With DFT-HSE06, we obtain for UAsSb (P4/nmm, #129) a density of states within about 0.4 eV of the Fermi level of 0.281 states/eV per atom and a largest spin moment on one atom of 1.931 μB. With DFT-PBEsol, we obtain for Ni3Sb (I4/mmm, #139) a density of states within about 0.4 eV of the Fermi level of 0.785 states/eV per atom. Calculations on Ga_{i}⁰ in SrAg2InGa (Imm2, #44) (cell size N_atoms = 25) with WC yield a density of states within about 0.4 eV of the Fermi level of 0.406 states/eV per atom. With DFT-PBEsol, we obtain for Ba2ScFeO6 (P4/mmm) (P4/mmm order with 67% unlike pairs) (remark: doubtful) a density of states within about 0.4 eV of the Fermi level of 0.411 states/eV per atom and a spin polarisation near the Fermi level of -8.12 %. With DFT-PBEsol, we obtain for ZrMoSi2 (Pmc2_1, #26) a density of states within about 0.4 eV of the Fermi level of 0.700 states/eV per atom and a highest zone-centre vibration of the computed cell of 440.3 cm⁻¹. With DFT-HSE06, we obtain for CSe2 (P-3m1) a density of states within about 0.4 eV of the Fermi level of 0.465 states/eV per atom. With DFT-PBEsol, we obtain for La2Ni4AuSb3 (P-4m2, #115) a density of states within about 0.4 eV of the Fermi level of 0.584 states/eV per atom. Calculations on Ti2TaMo3 (P3m1, #156) with HSE03 yield a density of states within about 0.4 eV of the Fermi level of 0.825 states/eV per atom. Calculations on v_{Y}⁰ in La3YSb4 (Cmmm, #65) (cell size N_atoms = 32) with DFT-HSE06 yield a density of states within about 0.4 eV of the Fermi level of 0.341 states/eV per atom. Calculations on SiPtGe (Pnma, #62) (keeping the SiCoGe lattice) with DFT (LDA) yield a density of states within about 0.4 eV of the Fermi level of 0.219 states/eV per atom. With AM05, we obtain for Va_{W}⁰ in V6WGe (Pm-3, #200) (cell size N_atoms = 32) a density of states within about 0.4 eV of the Fermi level of 1.069 states/eV per atom. With r2SCAN+rVV10, we obtain for Ni_{Au}⁰ in ScNi4Au (F-43m, #216) (cell size N_atoms = 24) a density of states within about 0.4 eV of the Fermi level of 0.969 states/eV per atom, a spin polarisation near the Fermi level of -46.27 %, a net spin moment of the cell of 6.147 μB and a largest spin moment on one atom of 0.901 μB. With DFT-PBEsol, we obtain for C substituting for N (next to 3 Nb and 3 V) in Hf2NbVN4 (P3m1) (1 in 16) a density of states within about 0.4 eV of the Fermi level of 0.379 states/eV per atom. With DFT-PBEsol, we obtain for Y2FePt3Ge4 (P-4m2, #115) a density of states within about 0.4 eV of the Fermi level of 0.531 states/eV per atom. Calculations on Ga substituting for Ca (6-fold site) in Ca5Ir3O12 (P-62m) (1 in 10) with BLYP yield a density of states within about 0.4 eV of the Fermi level of 0.550 states/eV per atom. Calculations on Ti3Mo2WGe2Si (Amm2, #38) with DFT-r2SCAN yield a density of states within about 0.4 eV of the Fermi level of 0.715 states/eV per atom, a highest zone-centre vibration of the computed cell of 458.3 cm⁻¹ and an energy of mixing from Ti3Mo3Ge2Si and Ti3W3Ge2Si in the P-62m structure of -1.211 meV/atom. Calculations on rhombohedral Ni3C with DFT-HSE06 yield a density of states within about 0.4 eV of the Fermi level of 0.356 states/eV per atom. Calculations on La3Y2Ta2O12 (Cm, #8) with DFT-HSE06 (remark: doubtful: a missing or small moment may come from starting with too little spin, or none) yield a density of states within about 0.4 eV of the Fermi level of 0.078 states/eV per atom. With MS-PBEl, we obtain for Nb_{Ta} in Ti2TaSb (P4_2/mmc, #131) (substituted fraction x = 1/8) a density of states within about 0.4 eV of the Fermi level of 1.244 states/eV per atom. With HISS, we obtain for Ti2InGa (P4/mmm) a density of states within about 0.4 eV of the Fermi level of 0.459 states/eV per atom. Calculations on Va_{W}⁰ in VW (Pm-3m, #221) (cell size N_atoms = 32) with r2SCAN+D3(BJ) yield a density of states within about 0.4 eV of the Fermi level of 0.869 states/eV per atom. Calculations on Ni_{Zn}⁰ in NiCu6Zn (P4/mmm, #123) (cell size N_atoms = 32) with DFT-PBEsol yield a density of states within about 0.4 eV of the Fermi level of 0.384 states/eV per atom. Calculations on NbCuAl (I4mm) with DFT-r2SCAN yield a density of states within about 0.4 eV of the Fermi level of 0.379 states/eV per atom. Calculations on Cd_{Pt} in CuAu-type NiPt (6.25% Cd-doped) with vdW-DF-cx yield a density of states within about 0.4 eV of the Fermi level of 1.542 states/eV per atom. With vdW-DF3-opt1, we obtain for TaNbCu2Al2 (Amm2) (remark: doubtful: the average over energy may be far from the value at the Fermi level itself, and can even change the other way) a density of states within about 0.4 eV of the Fermi level of 0.729 states/eV per atom. With r2SCAN+D3(BJ), we obtain for HfI2Cl (Ama2) (remark: doubtful: the cell's symmetry or starting geometry may have kept it from a lower structure) a density of states within about 0.4 eV of the Fermi level of 0.443 states/eV per atom. Calculations on ZrTiVN3 (P-3m1) (P-3m1 order with 33% unlike pairs) with WC yield a density of states within about 0.4 eV of the Fermi level of 0.551 states/eV per atom. With DFT-PBEsol, we obtain for TaNbRu6 (P4/mmm, #123) a density of states within about 0.4 eV of the Fermi level of 1.095 states/eV per atom and an energy of mixing from NbRu3 and TaRu3 in the Pm-3m structure of -0.556 meV/atom. Calculations on v_{Ga}⁰ (next to 5 Ga, 2 La and 5 Zn) in LaZn5Ga7 (C2, #5) (cell size N_atoms = 26) with DFT-PBEsol yield a density of states within about 0.4 eV of the Fermi level of 0.350 states/eV per atom. With DFT-HSE06, we obtain for Nb2Mo16C9 (C2, #5) (dopant pair: middle) a density of states within about 0.4 eV of the Fermi level of 0.462 states/eV per atom. With DFT (LDA), we obtain for Ga_{Al} in Hf3RhCu2Al3 (P31m, #157) (substituted fraction x = 1/9) a density of states within about 0.4 eV of the Fermi level of 0.669 states/eV per atom. With AM05, we obtain for Ca3FeNb2O9 (P-3m1, #164) a density of states within about 0.4 eV of the Fermi level of 0.160 states/eV per atom, a spin polarisation near the Fermi level of -88.98 % and a largest spin moment on one atom of 3.599 μB.